Computed values

Q: What does r2SCAN meta-GGA give for intermetallic Ta2Mo3 [R-3m, rhombohedral]?
A: The reflectance (450 nm) is 57 %, the reflectance (550 nm) is 56 %, the reflectance (633 nm) is 57 % and the reflectance (650 nm) is 57 %.

Task: estimate the r2SCAN with HSE06 band edges result for a missing N atom (v_N) in SrSi7N10 [Pc, monoclinic] (2a site, fractional coordinates 0.63, 0.13, 0.3, growth limit where the defect forms most readily) (remark: further charges may be stable).
Answer: formation energy with Fermi level in mid gap 2.66 eV